First-principles data

r²SCAN with spin–orbit coupling predicts that MnMg$_{4}$N$_{4}$ (P-1, triclinic) has a magnetocrystalline anisotropy coefficient of 0.33 MJ/m³ and an E$_{MAE}$ of 0.21 meV per magnetic atom.
DFT (r2SCAN) gives the 193Ir Mössbauer spectrum of In$_{4}$PdIrSr$_{2}$ (Amm2, orthorhombic) a δ(Ir) relative to metallic Ir of 0.01 mm/s.
r²SCAN with HSE06 band edges predicts that an O vacancy in quartz-type boron arsenate (site 6c at 0.13 0.72 0.29, in the growth that favours it most) (remark: further charges may be stable) has a formation energy ΔE$_{f}$ with the Fermi level at the center of the bandgap of 1.41 eV.
DFT (r2SCAN) gives Ti (Fm-3m) a C11 of 94.2 GPa, a C12 of 69.8 GPa and a C44 of 66.6 GPa.
r²SCAN+U gives Mg$_{3}$Co$_{3}$As$_{4}$O$_{16}$ (P2$_{1}$/c, monoclinic) an enthalpy of formation of -1.84 eV per atom.
DFT (r2SCAN) predicts that RuCo$_{2}$Mo (P4/mmm, tetragonal) has a bulk modulus B$_{0}$ of 220 GPa.
r²SCAN+rVV10 predicts that Sn$_{2}$CaSrBr$_{8}$ (P2/m, monoclinic) has an EFG tensor eigenvalue V$_{zz}$ for Sr of -1.86 ×10²¹ V/m², a Sr quadrupolar asymmetry parameter η$_{Q}$ of 0.77, an unsigned quadrupole coupling constant (QCC) of Sr of 13.7 MHz, a highest zero-field quadrupole resonance frequency of the Sr nuclei of 2.17 MHz, an EFG tensor eigenvalue V$_{zz}$ for Ca of 0.58 ×10²¹ V/m² and a Ca quadrupolar asymmetry parameter η$_{Q}$ of 0.74.
DFT (r2SCAN) predicts that a neutral N interstitial in Sc5RuNi2 (I4/mcm) (32-atom cell) has a maximum host-atom displacement of 0.505 Å.
DFT (r2SCAN) predicts that MnCr2GeS6 (R3) has a cell volume per atom of 17.7 Å³ per atom.
r²SCAN+rVV10 gives the LuMg(100)/In$_{2}$S$_{3}$(001) interface (remark: this method failed a lab check: work of separation) a work of separation (WoS) of 3.23 J/m2.
DFT (r2SCAN) gives Sc3CoBi (P21/m) an EFG tensor eigenvalue V$_{zz}$ for Co of -6.43 ×10²¹ V/m², a Co quadrupolar asymmetry parameter η$_{Q}$ of 0.65, an unsigned quadrupole coupling constant (QCC) of Co of 65.3 MHz, a highest zero-field quadrupole resonance frequency of the Co nuclei of 13.4 MHz, an EFG tensor eigenvalue V$_{zz}$ for Bi of 14.3 ×10²¹ V/m² and a Bi quadrupolar asymmetry parameter η$_{Q}$ of 1.
DFT (PBEsol) predicts that CsNa2AsSe4 (I-42m) (on the lattice of CsNa2SbSe4) has an average nearest-neighbor distance of 2.670 Å and a mean distance between the arsenic site and the 4 closest atoms of 2.342 Å.